Calculated properties

r2SCAN+rVV10 gives C22H22N4NiO4 in No. 2 a magnetic moment of 0.04 Bohr magnetons per atom. r2SCAN+rVV10 gives C18H8N5S2 in P21/m a magnetic moment of 0.01 Bohr magnetons per atom. r2SCAN+rVV10 gives BiSrZr in No. 129 a magnetic moment of 0.00 Bohr magnetons per atom. DFT (r2SCAN) predicts that Hf4N8Sc3 in No. 12 has a magnetic moment of 0.00 Bohr magnetons per atom.